DFT results

crystal & space group & functional & remark & result \\
\hline
Zn3Ge3As4F4 & Imm2 & SevenNet-l3i5 (machine-learned potential) & doubtful: it relaxed to a cell whose proportions differ from the given one's by over 8% & unit cell volume (Z = 2) 575.2 Å³ \\
hexagonal Ni$_{3}$CoInBi & P$\bar{6}$m2, #187 & PET-OMat-S (machine-learned potential) & - & unit cell volume (6 atoms) 87.81 Å³ \\
PtIn2 & Fm-3m & rSCAN & - & unit cell volume (Z = 4) 262.0 Å³ \\
LuAlO3 & P63/mmc & r²SCAN & - & unit cell volume (Z = 2) 112.9 Å³ \\
Mo2AsN & Pmm2 & r²SCAN & - & unit cell volume 158.2 Å³; number of atoms in the cell 12 \\
rhombohedral Sc$_{2}$InHf$_{2}$N$_{5}$ & R$\bar{3}$m, #166 & LAK & - & unit cell volume (hexagonal axes, 30 atoms) 400.3 Å³ \\
tetragonal AuGaTe$_{2}$ & I$\bar{4}$2d, #122 & GGA-PBEsol & - & unit cell volume (Z = 4) 472.1 Å³ \\
tetragonal MgVRh & I4/mmm, #139 & r²SCAN & - & unit cell volume 197.5 Å³; number of atoms in the cell 12 \\
Pb3Fe2CrO8 & P21 & PBE+U & - & unit cell volume (Z = 2) 385.3 Å³ \\
C54 titanium digermanide & Fddd, #70 & GGA-PBEsol & - & unit cell volume (24 atoms) 372.1 Å³ \\
ErZnGa & P63mc & r²SCAN & - & unit cell volume 115.6 Å³; number of formula units Z 2; volume per atom 19.27 Å³ \\
layered LiVO$_{2}$ & - & r²SCAN & - & unit cell volume (hexagonal axes, 12 atoms) 105.5 Å³ \\